According to r2SCAN meta-GGA, rhombohedral VGaO2 (R-3m, No. 166) has a volume of 11.0 Å³ per atom.

According to DFT-LDA, hexagonal KHI2 (P6_3/mmc, No. 194) has a calculated band gap of 3.63 eV.

According to HSE06 hybrid DFT, triclinic C18H20MnN4O8 (P-1, No. 2) has an electronic permittivity of 2.75, a refractive index of 1.66, a birefringence of 0.318, a reflectance below the gap of 0.061 and an electronic polarisability of 40.8 Å³ per formula unit.

According to r²SCAN + spin-orbit coupling, monoclinic MgGeB2O6 (C2/c, No. 15) has a r2SCAN gap with the coupling of 4.42 eV.